Simulation summary

| Crystal | Space group | Method | Colour parameter L* | CIELAB a* (+ red, − green) | Yellowness (b*) | C* |
|---|---|---|---|---|---|---|
| tetragonal WPd8 | I4/mmm, no. 139 | DFT (r2SCAN) | 86 | 0.00 | -2 | 2 |
| rhombohedral TiZn7 | R-3m, no. 166 | DFT (r2SCAN) | 81 | 1 | -3 | 3 |
| tetragonal TaBe12 | I4/mmm, no. 139 | DFT (r2SCAN) | 77 | -2 | 7 | 7 |
| BaIr3Ga2 | P6/mmm | DFT (r2SCAN) | 82 | 2 | 9 | 9 |
| CaNi6B4 | P-3m1 | DFT (r2SCAN) | 74 | -1 | 7 | 7 |
| cubic ZrBe13 | Fm-3c, no. 226 | DFT (r2SCAN) | 75 | -2 | -1 | 3 |
| trigonal La3GeS2 | P-3m1, no. 164 | r²SCAN+rVV10 | 60 | -1 | -1 | 1 |
| monoclinic Co3RhSe8 | C2/m, no. 12 | r²SCAN+rVV10 | 76 | 0.00 | 0.00 | 0.00 |